Formula & Space group & Method & Remark & Net moment [μB/formula unit] \\
\hline
paraelectric antimony sulfoiodide & Pnma, No. 62 & r2SCAN+rVV10 & - & 0.00 \\
LiBaVO4 & I-4 & r2SCAN+rVV10 & - & 0.00 \\
MnNbP2 & P-3m1, No. 164 & WC & another spin order may be lower & 1.66 \\
CrHfIr6 & P4/mmm, No. 123 & r2SCAN & another spin order may be lower & 1.17 \\
As2Ni9Sb & P4/mmm, No. 123 & r2SCAN & - & 3.31 \\
Ruddlesden–Popper Al2Nd2O7Sr & - & HSE06 & 4f moments left out & 0.00 \\
LiTe8Zr4 & C2/m, No. 12 & r2SCAN & - & 0.00 \\
ClCs2N3 & P4/mbm, No. 127 & r2SCAN+rVV10 & - & 0.00 \\
LiTe2Zr & P-3m1, No. 164 & r2SCAN+D4 & - & 0.00 \\
FeIn3Zr2 & P63/mmc, No. 194 & SOGGA11 & not the ground state & 2.48 \\
Li2S4SiZn & I-42m, No. 121 & r2SCAN+rVV10 & - & 0.00 \\
B4N2O3 & Cm, No. 8 & r2SCAN+rVV10 & - & 0.00 \\